First-principles data

Task: estimate the PBEsol+DMFT result for Ta2MoS4Se2 in P-6m2 (+3% biaxial strain in the (0001) plane).
Answer: γ 12.969 mJ/(mol K²)

Task: estimate the PBEsol+DMFT result for TaNb2WCo8 in P3m1.
Answer: γ 58.44 mJ/(mol K²)

Q: What does PBEsol+DMFT give for AlNiLa in C2/m, No. 12?
A: The γ is 3.405 mJ/(mol K²).
Measurements on AlNiLa (phase not stated) find a Sommerfeld coefficient of 1.899 mJ/(mol K²) (heat capacity).

Task: estimate the PBEsol+DMFT result for NbTa₃C₅ in Cm, No. 8.
Answer: γ 7.686 mJ/(mol K²)

Q: What does PBEsol+DMFT give for WCrB₈ in Pmmm, No. 47?
A: The γ is 3.01 mJ/(mol K²).

Task: estimate the PBEsol+DMFT result for a freestanding sheet of SnVHf₂S₈ in P2/m, No. 10 (2 layers).
Answer: γ 32.27 mJ/(mol K²)

Q: What does PBEsol+DMFT give for Al₃Ru in Pm3̄n, No. 223?
A: The γ is 3.576 mJ/(mol K²).

Task: estimate the PBEsol+DMFT result for Ni₃TlO₆ in C2/m, No. 12.
Answer: γ 25.99 mJ/(mol K²)

Task: estimate the PBEsol+DMFT result for TcKCl₆ in R3̄m, No. 166 (+2.25% shear strain between [1-100] and [11-20]).
Answer: γ 60.352 mJ/(mol K²)

Task: estimate the PBEsol+DMFT result for VP in I41md.
Answer: γ 0.604 mJ/(mol K²)

Q: What does PBEsol+DMFT give for CrB-type VB in Cmcm (-1.5% uniaxial strain along [100])?
A: The γ is 1.754 mJ/(mol K²).

Task: estimate the PBEsol+DMFT result for LaCo2B2 in I4/mmm.
Answer: γ 5.885 mJ/(mol K²)